We ran r2SCAN on the Mössbauer signal from 119Sn nuclei in cubic TiPdCuSn (space group F-43m, no. 216) and found that its isomer shift against CaSnO3 or SnO2 (Sn) is 1.28 mm/s and its quadrupole splitting (Sn) is 0.00 mm/s.
When the 119Sn Mössbauer spectrum of SnO (space group Pbcm) is calculated with r2SCAN+rVV10, the isomer shift against CaSnO3 or SnO2 (Sn) is 2.86 mm/s, the quadrupole splitting (Sn) is 2.13 mm/s, the field gradient Vzz (Sn) is -25.6 ×10²¹ V/m² and the field gradient's asymmetry (Sn) is 0.20.
When the Mössbauer signal from 119Sn nuclei in monoclinic Ga4SnTe7 (space group Pc, no. 7) is calculated with r2SCAN+rVV10, the isomer shift against CaSnO3 or SnO2 (Sn) is 3.36 mm/s, the quadrupole splitting (Sn) is 0.93 mm/s, the field gradient Vzz (Sn) is -10.6 ×10²¹ V/m² and the field gradient's asymmetry (Sn) is 0.59.
We ran r2SCAN on the Mössbauer signal from 119Sn nuclei in orthorhombic NiCu14Sn (space group Amm2, no. 38) and found that its isomer shift against CaSnO3 or SnO2 (Sn) is 1.47 mm/s, its quadrupole splitting (Sn) is 0.64 mm/s, its field gradient Vzz (Sn) is -7.14 ×10²¹ V/m² and its field gradient's asymmetry (Sn) is 0.74.
We ran r2SCAN on the 119Sn Mössbauer spectrum of Zr3Sn (space group Pmmn) and found that its isomer shift against CaSnO3 or SnO2 (Sn) is 1.51 mm/s, its quadrupole splitting (Sn) is 0.38 mm/s, its field gradient Vzz (Sn) is 3.96 ×10²¹ V/m² and its field gradient's asymmetry (Sn) is 0.98.
When the Mössbauer signal from 119Sn nuclei in orthorhombic Bi3SnO7 (space group C2221, no. 20) is calculated with r2SCAN, the isomer shift against CaSnO3 or SnO2 (Sn) is 0.15 mm/s, the quadrupole splitting (Sn) is -0.29 mm/s, the field gradient Vzz (Sn) is 3.20 ×10²¹ V/m² and the field gradient's asymmetry (Sn) is 0.83.
When the Mössbauer signal from 119Sn nuclei in monoclinic BiSnSe2I (space group P21/m, no. 11) is calculated with r2SCAN+rVV10, the isomer shift against CaSnO3 or SnO2 (Sn) is 3.45 mm/s, the quadrupole splitting (Sn) is -1.12 mm/s, the field gradient Vzz (Sn) is 12.1 ×10²¹ V/m² and the field gradient's asymmetry (Sn) is 0.86.
When the Mössbauer signal from 119Sn nuclei in monoclinic MgSn(AsO4)2 (space group C2/m, no. 12) is calculated with r2SCAN, the isomer shift against CaSnO3 or SnO2 (Sn) is 0.01 mm/s, the quadrupole splitting (Sn) is 0.70 mm/s, the field gradient Vzz (Sn) is -8.29 ×10²¹ V/m² and the field gradient's asymmetry (Sn) is 0.32.
We ran r2SCAN on the Mössbauer signal from 119Sn nuclei in orthorhombic Y4Pd3Sn (space group Pmm2, no. 25) and found that its isomer shift against CaSnO3 or SnO2 (Sn) is 1.83 mm/s, its quadrupole splitting (Sn) is -0.23 mm/s, its field gradient Vzz (Sn) is 2.67 ×10²¹ V/m² and its field gradient's asymmetry (Sn) is 0.37.
We ran r2SCAN+rVV10 on the Mössbauer signal from 119Sn nuclei in monoclinic Y5SnTe5 (space group C2/m, no. 12) and found that its isomer shift against CaSnO3 or SnO2 (Sn) is 1.85 mm/s, its quadrupole splitting (Sn) is -0.30 mm/s, its field gradient Vzz (Sn) is 3.68 ×10²¹ V/m² and its field gradient's asymmetry (Sn) is 0.05.
When the Mössbauer signal from 119Sn nuclei in orthorhombic ZrSnS3 (space group Pnma, no. 62) is calculated with r2SCAN+rVV10, the isomer shift against CaSnO3 or SnO2 (Sn) is 3.39 mm/s, the quadrupole splitting (Sn) is 1.05 mm/s, the field gradient Vzz (Sn) is -11.8 ×10²¹ V/m² and the field gradient's asymmetry (Sn) is 0.70.
When the 119Sn Mössbauer spectrum of ZrSnSe3 (space group C2/m) is calculated with r2SCAN+rVV10, the isomer shift against CaSnO3 or SnO2 (Sn) is 3.37 mm/s, the quadrupole splitting (Sn) is 1.12 mm/s, the field gradient Vzz (Sn) is -13.2 ×10²¹ V/m² and the field gradient's asymmetry (Sn) is 0.36.
When the Mössbauer signal from 119Sn nuclei in trigonal Mg6Sn2Ge (space group P-3m1, no. 164) is calculated with r2SCAN, the isomer shift against CaSnO3 or SnO2 (Sn) is 1.71 mm/s, the quadrupole splitting (Sn) is -0.20 mm/s, the field gradient Vzz (Sn) is 2.47 ×10²¹ V/m² and the field gradient's asymmetry (Sn) is 0.00.
When the Mössbauer signal from 119Sn nuclei in hexagonal La10Sn3Ge3 (space group P-62m, no. 189) is calculated with r2SCAN, the isomer shift against CaSnO3 or SnO2 (Sn) is 1.89 mm/s, the quadrupole splitting (Sn) is -0.56 mm/s, the field gradient Vzz (Sn) is 6.58 ×10²¹ V/m² and the field gradient's asymmetry (Sn) is 0.47.
When the 119Sn Mössbauer spectrum of BaSn4Bi (space group Immm) is calculated with r2SCAN, the isomer shift against CaSnO3 or SnO2 (Sn) is 2.44 mm/s, the quadrupole splitting (Sn) is 1.06 mm/s, the field gradient Vzz (Sn) is -12.2 ×10²¹ V/m² and the field gradient's asymmetry (Sn) is 0.56.
When the Mössbauer signal from 119Sn nuclei in trigonal SrSn(AsO4)2 (space group P-3, no. 147) is calculated with r2SCAN, the isomer shift against CaSnO3 or SnO2 (Sn) is -0.06 mm/s, the quadrupole splitting (Sn) is 0.39 mm/s, the field gradient Vzz (Sn) is -4.75 ×10²¹ V/m² and the field gradient's asymmetry (Sn) is 0.00.
When the Mössbauer signal from 119Sn nuclei in monoclinic Mg3In2Sn2 (space group C2/m, no. 12) is calculated with r2SCAN, the isomer shift against CaSnO3 or SnO2 (Sn) is 2.15 mm/s, the quadrupole splitting (Sn) is -0.60 mm/s, the field gradient Vzz (Sn) is 7.19 ×10²¹ V/m² and the field gradient's asymmetry (Sn) is 0.01.
We ran r2SCAN on the Mössbauer signal from 119Sn nuclei in tetragonal Y2Ni2Sn (space group P4/mbm, no. 127) and found that its isomer shift against CaSnO3 or SnO2 (Sn) is 1.74 mm/s, its quadrupole splitting (Sn) is -0.80 mm/s, its field gradient Vzz (Sn) is 9.66 ×10²¹ V/m² and its field gradient's asymmetry (Sn) is 0.00.
We ran r2SCAN on the Mössbauer signal from 119Sn nuclei in monoclinic Ag5Sn2 (space group C2/c, no. 15) and found that its isomer shift against CaSnO3 or SnO2 (Sn) is 2.32 mm/s, its quadrupole splitting (Sn) is 0.45 mm/s, its field gradient Vzz (Sn) is -5.30 ×10²¹ V/m² and its field gradient's asymmetry (Sn) is 0.39.
We ran r2SCAN on the Mössbauer signal from 119Sn nuclei in rhombohedral Cr6AlSn (space group R-3, no. 148) and found that its isomer shift against CaSnO3 or SnO2 (Sn) is 1.51 mm/s, its quadrupole splitting (Sn) is -0.55 mm/s, its field gradient Vzz (Sn) is 6.59 ×10²¹ V/m² and its field gradient's asymmetry (Sn) is 0.00.
When the 119Sn Mössbauer spectrum of ZrAuGaSn (space group Pmmm) is calculated with r2SCAN, the isomer shift against CaSnO3 or SnO2 (Sn) is 1.92 mm/s, the quadrupole splitting (Sn) is -1.52 mm/s, the field gradient Vzz (Sn) is 18.3 ×10²¹ V/m² and the field gradient's asymmetry (Sn) is 0.08.
When the Mössbauer signal from 119Sn nuclei in tetragonal Ni5SnTe2 (space group I4/mmm, no. 139) is calculated with r2SCAN+rVV10, the isomer shift against CaSnO3 or SnO2 (Sn) is 1.33 mm/s, the quadrupole splitting (Sn) is 0.24 mm/s, the field gradient Vzz (Sn) is -2.85 ×10²¹ V/m² and the field gradient's asymmetry (Sn) is 0.00.
When the Mössbauer signal from 119Sn nuclei in monoclinic Sc2Pt2Ga3Sn (space group Cm, no. 8) is calculated with r2SCAN, the isomer shift against CaSnO3 or SnO2 (Sn) is 1.60 mm/s, the quadrupole splitting (Sn) is -0.38 mm/s, the field gradient Vzz (Sn) is 4.38 ×10²¹ V/m² and the field gradient's asymmetry (Sn) is 0.50.
We ran r2SCAN on the 119Sn Mössbauer spectrum of Sc2Rh5SnB2 (space group P4/mbm) and found that its isomer shift against CaSnO3 or SnO2 (Sn) is 1.33 mm/s, its quadrupole splitting (Sn) is -0.88 mm/s, its field gradient Vzz (Sn) is 10.6 ×10²¹ V/m² and its field gradient's asymmetry (Sn) is 0.00.
We ran r2SCAN on the Mössbauer signal from 119Sn nuclei in monoclinic La2Ru2Sn2N (space group C2/m, no. 12) and found that its isomer shift against CaSnO3 or SnO2 (Sn) is 1.82 mm/s, its quadrupole splitting (Sn) is -1.15 mm/s, its field gradient Vzz (Sn) is 13.8 ×10²¹ V/m² and its field gradient's asymmetry (Sn) is 0.23.
We ran r2SCAN+rVV10 on the Mössbauer signal from 119Sn nuclei in orthorhombic Ag2FeSnSe4 (space group Pmn21, no. 31) and found that its isomer shift against CaSnO3 or SnO2 (Sn) is 1.89 mm/s, its quadrupole splitting (Sn) is -0.16 mm/s, its field gradient Vzz (Sn) is 1.81 ×10²¹ V/m² and its field gradient's asymmetry (Sn) is 0.45.
We ran r2SCAN on the 119Sn Mössbauer spectrum of Ag6ZnSn (space group Amm2) and found that its isomer shift against CaSnO3 or SnO2 (Sn) is 2.02 mm/s, its quadrupole splitting (Sn) is -0.05 mm/s, its field gradient Vzz (Sn) is 0.50 ×10²¹ V/m² and its field gradient's asymmetry (Sn) is 0.87.
When the 119Sn Mössbauer spectrum of CaAu3Sn (space group P4/nmm) is calculated with r2SCAN, the isomer shift against CaSnO3 or SnO2 (Sn) is 1.69 mm/s, the quadrupole splitting (Sn) is -0.20 mm/s, the field gradient Vzz (Sn) is 2.41 ×10²¹ V/m² and the field gradient's asymmetry (Sn) is 0.00.
When the 119Sn Mössbauer spectrum of Ba2Pd6SnSb (space group C2/m) is calculated with r2SCAN, the isomer shift against CaSnO3 or SnO2 (Sn) is 1.67 mm/s, the quadrupole splitting (Sn) is 1.68 mm/s, the field gradient Vzz (Sn) is -19.3 ×10²¹ V/m² and the field gradient's asymmetry (Sn) is 0.53.
We ran r2SCAN on the Mössbauer signal from 119Sn nuclei in tetragonal NdMgSn (space group I4/mmm, no. 139) and found that its isomer shift against CaSnO3 or SnO2 (Sn) is 1.90 mm/s, its quadrupole splitting (Sn) is -0.57 mm/s, its field gradient Vzz (Sn) is 6.89 ×10²¹ V/m² and its field gradient's asymmetry (Sn) is 0.00.
We ran r2SCAN on the Mössbauer signal from 119Sn nuclei in hexagonal Y3Ir2PtSn3 (space group P-62m, no. 189) and found that its isomer shift against CaSnO3 or SnO2 (Sn) is 1.63 mm/s, its quadrupole splitting (Sn) is 0.81 mm/s, its field gradient Vzz (Sn) is -9.72 ×10²¹ V/m² and its field gradient's asymmetry (Sn) is 0.12.
When the Mössbauer signal from 119Sn nuclei in trigonal CsNaSnI6 (space group P312, no. 149) is calculated with r2SCAN+rVV10, the isomer shift against CaSnO3 or SnO2 (Sn) is 1.42 mm/s, the quadrupole splitting (Sn) is 0.03 mm/s, the field gradient Vzz (Sn) is -0.41 ×10²¹ V/m² and the field gradient's asymmetry (Sn) is 0.00.